Calculated properties

vdW-DF3-opt1 run on BaPbBr (R-3m), keeping the BaPbI lattice finished: elastic stiffness c11 = 30.38 GPa, elastic stiffness c12 = 11.76 GPa, elastic stiffness c13 = -2.16 GPa, elastic stiffness c33 = -9.15 GPa, elastic stiffness c44 = 3.33 GPa